At the r2SCAN level, La4RuZn (space group C2/c) shows an interband ε2 (0.5 eV) of 62, an interband ε2 (0.75 eV) of 46, an interband ε2 (1 eV) of 34, an interband ε2 (1.25 eV) of 26, an interband ε2 (1.5 eV) of 19 and an interband ε2 (2 eV) of 18.